compound; symmetry; case; theory; result
monoclinic Ca3Zn8In3; No. 12; -; optB86b-vdW; density of states within about 0.4 eV of the Fermi level 0.391 states/eV per atom
monoclinic Y5ScNi2Zn4; No. 12; ε_biax = +3% in the (001) plane, all other strains zero; HSE12s; "density of states within about 0.4 eV of the Fermi level 0.573 states/eV per atom; energy relative to the unstrained cell 17.58 meV/atom; mean in-plane stress, positive in tension 4.150 GPa"
tetragonal FePt3Pd12; No. 123; at 5 gigapascals; DFT (r2SCAN); "density of states within about 0.4 eV of the Fermi level 1.145 states/eV per atom; spin polarisation near the Fermi level -22.79 %; largest spin moment on one atom 3.484 μB"
tetragonal Ba7ScBi2O2; No. 139; -; DFT (r2SCAN); density of states within about 0.4 eV of the Fermi level 0.764 states/eV per atom